Calculated properties

Cs₂Cu₂ZrTe₄ (C222, orthorhombic), -0.75% (001) biaxial strain
functional: PBEsol
volume: 32 Å³ per atom